| formula | symmetry | system | functional | workfunction [eV] |
|---|---|---|---|---|
| In₅CdCo₂(110) surface | Cccm | - | r2SCAN | 4.0 |
| Sc₂Ba₃O₇(103) surface | I4/mmm | terminated by O over ScO | r2SCAN | 5.3 |
| Pd5Sn2 | Ibam | (110) surface, 11.5 Å film | r2SCAN+D3(BJ)-ATM | 4.7 |
| Fe₉Nb₂Er(112̄6) surface | R3̄m | - | r2SCAN | 4.1 |
| ordered ScSe₀.₇₅S₀.₂₅(110) surface | Cmmm | terminated by half a plane of Se over 2 Sc | r2SCAN | 4.6 |
| Nb₃S₅(11̄3) surface | P1 | terminated by 4 S (out of 5 S) over NbS₅ | r2SCAN | 4.9 |
| YAg2In | - | (110) film, about 10 Å thick, with Au for the outermost Ag | r2SCAN | 3.8 |
| Pt₂SrAs₂(101̄) surface | P2₁/c | - | r2SCAN+rVV10 | 4.2 |
| Al₄Ni₃Ru(110) surface | P4/mmm | film thickness 6.2 Å | HSE06 | 4.8 |
| ReWS₄ | Cm | nanosheet, 1-layer slab | LDA | 4.5 |
| Pt₄Sr₃Si₂(100) surface | C2/m | terminated by Sr over Sr and PtSi | r2SCAN | 2.4 |
| RhCaSi(100) surface | P4/nmm | film thickness 6.1 Å | LDA | 3.7 |